Calculated properties

r2SCAN+rVV10 run on Ba4SrTe5 [I4/mmm] finished: hole effective mass m_h* in the (001) plane = 0.66 m_0, hole effective mass along the c axis = 0.72 m_0
r2SCAN run on BCaIr [Cmce] finished: mean imaginary part of the interband dielectric function from 800 to 2500 nm = 23
PET-OMat-S (machine-learned potential) run on CdS2Se3Zn4 [R3m] finished: bulk modulus = 57 GPa
rVV10 run on C10H7Bi3 [P-1], in the unit cell of C10H7Sb3 (remark: doubtful) finished: hole effective mass (harmonic mean over directions) = 0.592 m_0
r2SCAN+rVV10 run on As4Sn3 [C2/m] finished: Sn 5s orbital occupancy per atom = 1.5, E_F-referenced center of mass of the occupied Sn 5s partial DOS = -7.15 eV, Sn 5p orbital occupancy per atom = 2.2, As 4s orbital occupancy per atom = 1.7, E_F-referenced center of mass of the occupied As 4s partial DOS = -10.91 eV, As 4p orbital occupancy per atom = 3.5
HSE06 run on Sr2CoReO6 [R-3] finished: theoretical energy band gap = 1.13 eV
r2SCAN run on Ga3La2Pt4Rh [P-4m2] finished: V_zz at the La nucleus = 4.21 ×10²¹ V/m², La NQCC (absolute value) = 21.0 MHz, highest ν_NQR(La) = 4.46 MHz, V_zz at the Rh nucleus = -4.72 ×10²¹ V/m², asymmetry parameter of the electric field gradient at Rh = 0.00
LDA run on Fe12NiPd3 [Pm-3m] finished: magnetization M = 2.18 Bohr magnetons per atom